DFT results

| Crystal | Symmetry | Functional | Theoretical G0W0+BSE optical gap [eV] | G0W0-BSE energy of the first direct exciton [eV] | Theoretical exciton binding energy included in the optical gap [eV] |
|---|---|---|---|---|---|
| monoclinic Tl4Si5O12 | C2/c | G0W0 with the Bethe-Salpeter equation (from r2SCAN) | 4.68 | 4.68 | 0.73 |